Compound & Symmetry & System & Functional & Remark & Result \\
\hline
Ti₃Se₄ & C2/m & P = 2 GPa & GGA-PBEsol & doubtful & largest local spin magnetic moment μ_spin 0.000 μ_B \\
UPS & P4/nmm & neutral U vacancy, 24-atom cell & HISS & - & total magnetic moment per cell 14.32 μ_B; largest local spin magnetic moment μ_spin 1.854 μ_B \\